Computed values

Formula; Symmetry; Theory; Result
AlB5P5As; Pm; GFN1-xTB (tight binding); cell volume V (12 atoms) 163.1 Å³
CaZn; Pnma; DFT (r2SCAN); cell volume V (8 atoms) 210.2 Å³
orthorhombic gadolinium trifluoride; -; DFT (r2SCAN); cell volume V (16 atoms) 201.0 Å³
Zr4RuRh; P4/mmm, No. 123; vdW-DF3-opt2; "cell volume V 113.0 Å³; number of atoms in the cell 6; volume per atom 18.83 Å³"
W2GeP; Cmm2, No. 35; DFT (PBEsol); cell volume V (8 atoms) 114.8 Å³
CsRbMg2Cl6; P-6m2, No. 187; DFT (LDA); "cell volume V 252.6 Å³; number of formula units Z 1"
In4SeS3; P3m1; r2SCAN+D3(BJ); "cell volume V 217.9 Å³; number of formula units Z 1"
Sr2NbTiO6; P4/mmm, No. 123; PET-MAD-S 1.6 (machine-learned potential); "cell volume V 125.9 Å³; number of formula units Z 1; volume per atom 12.59 Å³"